Simulation summary

[r2SCAN+rVV10] film of Ca3SiO(110) (Pnma) on Ge(111) (Fd-3m), lattice match 3: interface separation energy = 1.56 J/m², shortest film–substrate distance = 2.41 Å
[r2SCAN+rVV10] film of HfSi2(021) (Cmcm) on LaZn(110) (Pm-3m): interface separation energy = 2.59 J/m², shortest film–substrate distance = 2.44 Å, ΔΦ (film relative to the substrate) = 1.68 eV
[r2SCAN+rVV10] film of RbLaSe2(0001) (R-3m) on Sb2Te3(0001) (R-3m): interface separation energy = 0.26 J/m², shortest film–substrate distance = 3.83 Å, dipole-induced potential shift at the interface = -2.17 eV
[r2SCAN+rVV10] film of Ti5Si3(0001) (P6_3/mcm) on TeO2(110) (P4_12_12) (remark: this method failed a lab check: work of separation): interface separation energy = 5.28 J/m²
[r2SCAN+rVV10] film of V3B2(100) (P4/mbm) on GeO2(100) (P4_2/mnm), lattice match 2 (remark: this method failed a lab check: work of separation): interface separation energy = 3.60 J/m²
[r2SCAN+rVV10] film of Dy(0001) (P6_3/mmc) on Ti5Al2C3(0001) (R-3m): interface separation energy = 3.11 J/m², shortest film–substrate distance = 3.04 Å, ΔΦ (film relative to the substrate) = -1.41 eV
[r2SCAN+rVV10] film of Al(111) (Fm-3m) on ZnTe(110) (F-43m) (remark: this method failed a lab check: work of separation): interface separation energy = 0.477 J/m²
[r2SCAN+rVV10] Fm-3m LaTe(100) on Pnma SrCO3(101) (remark: this method failed a lab check: work of separation): interface separation energy = 0.426 J/m²
[r2SCAN+rVV10] film of Cs(110) (Im-3m) on RbSmO2(0001) (R-3m) (remark: this method failed a lab check: work of separation): interface separation energy = 0.0708 J/m²
[r2SCAN+rVV10] film of Rb2Se(110) (Fm-3m) on SrZrO3(001) (Pnma): interface separation energy = 0.78 J/m², shortest film–substrate distance = 2.85 Å, dipole-induced potential shift at the interface = -1.28 eV
[r2SCAN+rVV10] film of TaGe2(0001) (P6_222) on Cu(100) (Fm-3m), lattice match 3: interface separation energy = 3.22 J/m², shortest film–substrate distance = 2.42 Å, ΔΦ (film relative to the substrate) = -0.0827 eV
[r2SCAN+rVV10] film of Bi2O2Se(112) (I4/mmm) on BP(111)A (F-43m), lattice match 2: interface separation energy = 1.42 J/m², shortest film–substrate distance = 1.53 Å, dipole-induced potential shift at the interface = -1.72 eV
[r2SCAN+rVV10] film of Nb3Au(100) (Pm-3n) on Pd4S(001) (P-42_1c): interface separation energy = 4.89 J/m², shortest film–substrate distance = 2.50 Å, ΔΦ (film relative to the substrate) = -0.968 eV
[r2SCAN+rVV10] P63/mmc Hf(0001) on P63/mmc MoTe2(0001) (remark: this method failed a lab check: work of separation): interface separation energy = 1.52 J/m²
[r2SCAN+rVV10] film of Cr3C(001) (Pnma) on CaAg(010) (Cmcm): interface separation energy = 2.25 J/m², shortest film–substrate distance = 2.45 Å, ΔΦ (film relative to the substrate) = 1.88 eV
[r2SCAN+rVV10] film of SnSe2(0001) (P-3m1) on GeSe(100) (Pnma): interface separation energy = 0.32 J/m², shortest film–substrate distance = 3.29 Å, dipole-induced potential shift at the interface = 0.65 eV
[r2SCAN+rVV10] film of Bi(0001) (R-3m) on TaB(010) (Cmcm): interface separation energy = 2.60 J/m², shortest film–substrate distance = 2.82 Å, ΔΦ (film relative to the substrate) = -0.38 eV
[r2SCAN+rVV10] film of Hf3Al3C5(0001) (P6_3/mmc) on PbO(100) (Pbcm) (remark: this method failed a lab check: work of separation): interface separation energy = 0.64 J/m²
[r2SCAN+rVV10] film of GaAs(111)A (F-43m) on TlErS2(0001) (R-3m), lattice match 2: interface separation energy = 0.308 J/m², shortest film–substrate distance = 2.84 Å, dipole-induced potential shift at the interface = 0.286 eV
[r2SCAN+rVV10] P6/mmm YCo5(10-10) on R-3 CaMgC2O6(10-14) (remark: this method failed a lab check: work of separation): interface separation energy = 1.07 J/m²
[r2SCAN+rVV10] film of Si3N4(10-10) (P31c) on AlAs(110) (F-43m): interface separation energy = 2.17 J/m², shortest film–substrate distance = 1.86 Å, dipole-induced potential shift at the interface = 1.58 eV
[r2SCAN+rVV10] ε-TaN-structured TaN(11−20) covered by Ag(111): work of interfacial separation per unit area = 1.26 J/m², metal–substrate work of adhesion W_a (not exceeding 2σ_metal) = 1.26 J/m², Young's contact angle = 89 deg, interface distance d_int = 2.23 Å
[r2SCAN+rVV10] film of TiSi(210) (Pnma) on Ca2ZnN2(001) (I4/mmm) (remark: this method failed a lab check: work of separation): interface separation energy = 1.34 J/m²
[r2SCAN+rVV10] film of BaCu2Se2(100) (Pnma) on BaTiO3(110) (P4mm): interface separation energy = 1.48 J/m², shortest film–substrate distance = 2.53 Å, dipole-induced potential shift at the interface = 0.33 eV
[r2SCAN+rVV10] Fm-3m Al(100) on C2/m Ga2O3(100) (remark: this method failed a lab check: work of separation): interface separation energy = 0.64 J/m²
[r2SCAN+rVV10] film of Mo2B(101) (I4/mcm) on W(100) (Im-3m), lattice match 4: interface separation energy = 5.87 J/m², shortest film–substrate distance = 2.27 Å, ΔΦ (film relative to the substrate) = -0.389 eV
[r2SCAN+rVV10] film of CuI(110) (F-43m) on CuAlTe2(110) (I-42d): interface separation work (W_sep) = 0.72 J/m², shortest cross-interface distance d_min = 2.49 Å, dipole-induced energy shift at the interface = -0.27 eV
[r2SCAN+rVV10] film of BaCu2S2(100) (Pnma) on BaTiO3(100) (Amm2): interface separation energy = 1.22 J/m², shortest film–substrate distance = 2.40 Å, dipole-induced potential shift at the interface = -1.76 eV
[r2SCAN+rVV10] I41/amd YSi2(001) on P63mc BeO(10-10) (remark: this method failed a lab check: work of separation): interface separation energy = 0.437 J/m²
[r2SCAN+rVV10] film of HfC(100) (Fm-3m) on TiAl(110) (P4/mmm): interface separation energy = 2.23 J/m², shortest film–substrate distance = 2.13 Å, ΔΦ (film relative to the substrate) = -0.05 eV
[r2SCAN+rVV10] F-43m YNiBi(110) on P21/m ZrSe3(001): interface separation energy = 1.24 J/m², shortest film–substrate distance = 2.38 Å
[r2SCAN+rVV10] film of Bi2Te2Se(0001) (R-3m) on Mg2NF(101) (I4_1/amd): interface separation energy = 0.34 J/m², shortest film–substrate distance = 3.08 Å